First-principles data

Q: What does HSE06 give for Ca3NpO6 (space group R-3)?
A: The calculated smallest direct band-gap energy Eg,dir is 4.40 eV.

Q: What does r2SCAN give for α-BiB3O6 (space group C2)?
A: The calculated smallest direct band-gap energy Eg,dir is 4.96 eV.

Task: estimate the HSE06 result for RbMnSbCl6 (space group P312).
Answer: calculated smallest direct band-gap energy Eg,dir 4.34 eV and calculated energy gap including spin-orbit interaction 4.02 eV

Task: estimate the HSE06 result for Ag2GaBO4 (space group I-4).
Answer: calculated smallest direct band-gap energy Eg,dir 2.45 eV